Calculated properties

green phase BaHo2CuO5, 600 K by r2SCAN meta-GGA → 50% quantile of the κ_L-weighted phonon frequency distribution 50 1/cm, 90% quantile of the κ_L-weighted phonon frequency distribution 148 1/cm
BaYb2CuO5 (Pnma) by r2SCAN meta-GGA → electron DOS effective mass 14 m0, conduction band effective density of states N_c at 300 K 1.3e+21 cm^-3, ΔE to next CB (same spin) 0.00 eV, effective mass (holes) 1.9 m0, valence-band density-of-states effective mass 2.7 m0, effective density of states in the valence band at 300 K 1.1e+20 cm^-3
Mo1 O7 Se1 Zn2 (P21) by r2SCAN meta-GGA → specific heat capacity at constant volume c_V (T = 298 K) 0.499 kJ/(kg K)
Co1 Cs2 Se2 (Ibam) by r2SCAN+rVV10 shifted to the HSE06 gap → n (E ∥ a, λ = 589 nm) 2.03, RI at 589 nm (along b) 2.03, index of refraction along c at a wavelength of 589 nm 2.23
beta-MnO2 (P42/mnm) by r2SCAN meta-GGA → spin-spiral stabilization energy relative to the most stable collinear configuration 2.7 meV per magnetic atom, spin-spiral rotation angle per unit length 318 ° per nm, spin-spiral period 11 Å, spin-spiral turn angle between the closest neighbors that turn, measured from collinear alignment 89 degrees
B1 Pt3 Sm1 (P4mm) by r2SCAN meta-GGA → ω_p 3.90 eV, root-mean-square Fermi velocity 8.52 ×10⁵ m/s, ρ·λ 28.2 ×10⁻¹⁶ Ω m², ω_p,min 3.80 eV, maximum Drude plasma frequency 4.11 eV, ρ_0λ along the best axis 24.7 ×10⁻¹⁶ Ω m²
La3 O6 Sc1 (Cmc21) by r2SCAN meta-GGA (remark: signs depend on the cell's orientation) → second-order NLO tensor element d33 -4.99 pm/V, second-order NLO tensor element d31 2.72 pm/V, second-order NLO tensor element d32 2.46 pm/V
RbAlBP2O8(OH) (P21/c) by r2SCAN shifted to the HSE06 gap → threshold energy for direct absorption of 1 per micrometer 8.30 eV, calculated E_onset − E_g 1.07 eV, threshold energy for direct absorption of 10 per micrometer 9.15 eV, α_dir(589 nm) 0.00 per μm, theoretical maximum power conversion efficiency of a 0.5 μm thick solar cell from direct absorption 0.0 %